BeGePSb (space group Cc, monoclinic) / r2SCAN / volume 21.1 Å³/atom
Zr<sub>2</sub>Mg (space group Cmcm, orthorhombic) / r2SCAN / volume 23.1 Å³/atom